When Li4CaSeS2 in R-3m is calculated with DFT-HSE06, the unit cell volume (hexagonal axes, Z = 3) is 434.4 Å³.
When ZrKRb2OF5 in I4mm, tetragonal is calculated with AM05, the unit cell volume (Z = 2) is 393.6 Å³ and the volume per atom is 19.68 Å³.
When GaGeBi2 in Fm-3m, cubic is calculated with HSE12s+SOC, the conventional cell volume is 414.3 Å³ and the number of atoms in the cell is 16.
When Zn4MgTe5 in I-4, tetragonal is calculated with PET-OMat-S (machine-learned potential), the volume of the conventional unit cell (20 atoms) is 610.6 Å³.
We ran DFT-PBE on Cs4Cl3 in P4/mmm, tetragonal and found that its unit cell volume is 364.8 Å³ and its number of atoms in the cell is 7.
When AgYS2 in R-3m, rhombohedral is calculated with DFT-r2SCAN, the volume of the conventional unit cell (hexagonal axes, 12 atoms) is 257.4 Å³ and the volume per atom is 21.45 Å³.
When Ni7LuO12 in Im-3, cubic is calculated with N12 (remark: doubtful), the conventional cell volume (Z = 2) is 354.9 Å³.
We ran DFT-r2SCAN on AlCe in Pm-3m, cubic and found that its cell volume (Z = 1) is 51.18 Å³.